Simulation summary

Formula  Symmetry  System  Theory  Remark  Result
LiBrO4·H2O  No. 15  (10-1) slab, O termination above BrO2H  r²SCAN  -  filled surface states above valence top 0.44 eV; tensile surface stress averaged over directions 0.2 N/m
Ca2NbO6Rh  No. 14  (010) slab, 2 O termination above Ca  r²SCAN  -  filled surface states above valence top 0.41 eV; empty surface states below conduction bottom 0.17 eV; tensile surface stress averaged over directions 0.3 N/m
BiGaPd2Zr2  No. 122  (110) slab, BiGaPd2Zr2 termination above BiGaPd2Zr2  r²SCAN  -  filled surface states above valence top 0.26 eV; empty surface states below conduction bottom 0.18 eV; tensile surface stress averaged over directions 0.6 N/m
perovskite YGaO3  Pnma  (001) surface, ending in O over 2 O and Y  r²SCAN  -  filled surface states above valence top 0.11 eV; empty surface states below conduction bottom 1.55 eV; tensile surface stress averaged over directions 4.4 N/m
InGaN2  I-42d  (101) surface, ending in half a plane of N over In  r²SCAN  -  filled surface states above valence top 0.13 eV; tensile surface stress averaged over directions 0.0 N/m
B2Ba2O5  No. 14  (001) slab, half a plane of O termination above BO, B, BaO2, Ba, O, O, Ba, BaO2, B, BO, 2 O and BO  r²SCAN  -  filled surface states above valence top 0.49 eV; tensile surface stress averaged over directions -0.2 N/m
Al3LaO6  No. 15  (110) slab, O termination above LaAlO2  r²SCAN  -  filled surface states above valence top 1.12 eV; tensile surface stress averaged over directions 0.6 N/m
F2La2OSe  No. 166  (10-17) slab, F termination above O  r²SCAN  -  filled surface states above valence top 0.37 eV; tensile surface stress averaged over directions 0.9 N/m
CaCuSSe2Y  No. 63  (010) slab, Ca termination above 2 Se  r²SCAN  -  filled surface states above valence top 0.14 eV; tensile surface stress averaged over directions -0.9 N/m
calcite-type BGaO3  -  (10-11) slab, half a plane of BO termination above O  r²SCAN  -  filled surface states above valence top 0.38 eV; empty surface states below conduction bottom 0.40 eV; tensile surface stress averaged over directions 0.2 N/m
Bi4F2OSr8  No. 139  (103) slab, half a plane of SrO termination above Sr  r2SCAN+rVV10  -  filled surface states above valence top 0.21 eV; empty surface states below conduction bottom 0.44 eV; tensile surface stress averaged over directions 0.1 N/m
Er3CuSiS7  P63  (11-20) surface, ending in Er over ErS  r²SCAN  4f levels left out  filled surface states above valence top 0.55 eV; empty surface states below conduction bottom 0.23 eV; tensile surface stress averaged over directions 0.3 N/m
BaY2S4  Pnma  (001) surface, ending in S over BaS  r2SCAN+rVV10  -  filled surface states above valence top 0.14 eV; tensile surface stress averaged over directions 0.3 N/m
B4GeO9Rb2  No. 4  (100) slab, O termination above O  r²SCAN  -  filled surface states above valence top 0.45 eV; empty surface states below conduction bottom 0.20 eV; tensile surface stress averaged over directions 0.5 N/m
C10H8N6Se2Zn  No. 64  (130) slab, H termination above HSe, C2H (out of C4H2N), N, C, C2HN (out of C4H2N), H, N, Zn, N and HSe  r2SCAN+rVV10  -  filled surface states above valence top 0.58 eV; tensile surface stress averaged over directions 0.1 N/m
CaLa2O6Pt  No. 14  (001) slab, half a plane of La termination above O  r²SCAN  -  filled surface states above valence top 0.11 eV; empty surface states below conduction bottom 0.35 eV; tensile surface stress averaged over directions 0.2 N/m